Simulation summary

Ti5Nb (space group P6/mmm) by LDA → density of states within about 0.2 eV of the Fermi level 1.245 states/eV per atom